## LiMnIn4Se8 (space group R3m, No. 160)
r2SCAN+rVV10 results
net moment: 0.29 μB per atom

## La2Ag3AuZn4 (space group P-4m2, No. 115)
r²SCAN results
mean Bader basin volume (La): 23.7 Å³
mean Bader basin volume (Ag): 23.0 Å³
mean Bader basin volume (Au): 25.4 Å³
mean Bader basin volume (Zn): 16.8 Å³

## Mn3FeRh2 (space group P4/mmm)
r²SCAN results
lowest optical phonon at the zone centre (negative if imaginary): 114.4 cm⁻¹

## RhNiCu6 (space group P4/mmm, No. 123), neutral vacant copper site (next to 8 Cu and 4 Ni), 32-atom cell
r²SCAN results
mean outward shift of the defect site's first shell of neighbours: -0.026 Å
largest shift of a host atom: 0.040 Å

## ThTa2O7 (space group C2/m)
DD-RSH-CAM with spin-orbit coupling results
calculated excess of the least direct gap over the band gap by DD-RSH-CAM: 0.00 eV

## PbTe (space group P6_3/mmc, No. 194), +2.4% biaxial strain in the (11-20) plane
rev-vdW-DF2 results
energy relative to the unstrained cell: 8.208 meV/atom
mean in-plane stress, positive in tension: 1.500 GPa

## CaAg4P2 (space group R-3m, No. 166)
MACE-MPA-0 (machine-learned potential) results
lowest optical phonon at the zone centre (negative if imaginary): 63.97 cm⁻¹

## Mn3As (space group Cmcm, No. 63)
MS-PBEl results
remark: not the ground state; doubtful: it includes the strain energy of another functional's geometry
energy of formation: -0.05 eV per atom